Ti2WSeTe5 (Cm)
functional: HSE06
average DOS within approximately ±0.4 eV of the Fermi level: 0.497 states/eV per atom

Y3AsSe2 (C2/m)
functional: r²SCAN
average DOS within approximately ±0.4 eV of the Fermi level: 0.404 states/eV per atom
highest Γ-point phonon frequency of the simulation cell: 215.4 cm^-1

NbW2MoTe8 (P3m1), Sc_W (site 1 of 2), 1 in every 6 substituted
functional: TM
average DOS within approximately ±0.4 eV of the Fermi level: 0.460 states/eV per atom

Pt2Ag (I4/mmm)
functional: r²SCAN
average DOS within approximately ±0.4 eV of the Fermi level: 0.994 states/eV per atom

HfTi2Te6 (P-31m), P-31m chemical order, 67% hetero-pairs
functional: r²SCAN+D3(BJ)
average DOS within approximately ±0.4 eV of the Fermi level: 0.426 states/eV per atom

IrCuZn6 (Pmm2), neutral Ir-on-Zn antisite (site 3 of 4), 32-atom cell
functional: r²SCAN
average DOS within approximately ±0.4 eV of the Fermi level: 0.327 states/eV per atom

Y8Ni (P-62m), V_Y⁰ (13-fold site), supercell size: 27 atoms
functional: r²SCAN
average DOS within approximately ±0.4 eV of the Fermi level: 1.290 states/eV per atom

Co2AlSi2 (P-3m1)
functional: v2-sregTM
average DOS within approximately ±0.4 eV of the Fermi level: 0.337 states/eV per atom

Th3P4-type La3Te4, uniaxial [110] strain of +1%
functional: HSE06
average DOS within approximately ±0.4 eV of the Fermi level: 0.623 states/eV per atom

Ag3Pt2Cu3 (C2/m)
functional: PBEsol
average DOS within approximately ±0.4 eV of the Fermi level: 0.365 states/eV per atom
ΔH_mix relative to Pt5Cu3 (R-3m) and Ag5Cu3 (R-3m): 19.65 meV per atom

Ni2In3 (P-3m1), Ti substituting for In (11-fold site), 1 in 18
functional: PBEsol
average DOS within approximately ±0.4 eV of the Fermi level: 0.388 states/eV per atom

Ta4Nb2VC7 (R3m), Si_C (site 6 of 7), with 14.3% silicon
functional: GAM
average DOS within approximately ±0.4 eV of the Fermi level: 0.471 states/eV per atom

YScP (I4/mmm)
functional: HSE06
average DOS within approximately ±0.4 eV of the Fermi level: 0.747 states/eV per atom

Fe4MnPdPt4Ni2 (P4mm)
functional: HSE12s
average DOS within approximately ±0.4 eV of the Fermi level: 0.349 states/eV per atom
spin polarisation of the electronic states near the Fermi level: -37.08 %
maximum site-projected spin moment: 4.214 Bohr magnetons

Nb3Zr3GeSi2 (P-62m)
functional: r²SCAN
average DOS within approximately ±0.4 eV of the Fermi level: 0.587 states/eV per atom

Ba2MgZn3Al4 (P-4m2), V_Zn⁰ (4-fold site), supercell size: 30 atoms
functional: PBEsol
average DOS within approximately ±0.4 eV of the Fermi level: 0.525 states/eV per atom

RuRhCo (Pmm2)
functional: PBEsol
average DOS within approximately ±0.4 eV of the Fermi level: 1.365 states/eV per atom
spin polarisation of the electronic states near the Fermi level: -9.04 %
maximum site-projected spin moment: 1.420 Bohr magnetons

Ba2La4FeCo (R3m), superlattice with a 2 + 2 repeat
functional: PBEsol
average DOS within approximately ±0.4 eV of the Fermi level: 1.124 states/eV per atom

MgRh3In2 (Cmmm)
functional: r²SCAN
average DOS within approximately ±0.4 eV of the Fermi level: 0.254 states/eV per atom

ZrTa4C5 (I4/mmm)
functional: r²SCAN+SOC
average DOS within approximately ±0.4 eV of the Fermi level: 0.285 states/eV per atom

Cu4Zn8Sn (C2/m), neutral Zn vacancy (14-fold site), 26-atom cell
functional: r²SCAN+D3(BJ)
average DOS within approximately ±0.4 eV of the Fermi level: 0.275 states/eV per atom

NiSe2 (I41/amd)
functional: LDA
average DOS within approximately ±0.4 eV of the Fermi level: 0.521 states/eV per atom

WRu3O8 (C2/m), at 5 GPa
functional: MS-PBEl
average DOS within approximately ±0.4 eV of the Fermi level: 0.527 states/eV per atom

NbCo2Al3 (P4/mmm), neutral Al vacancy (4-fold site), 24-atom cell
functional: MVS
average DOS within approximately ±0.4 eV of the Fermi level: 0.503 states/eV per atom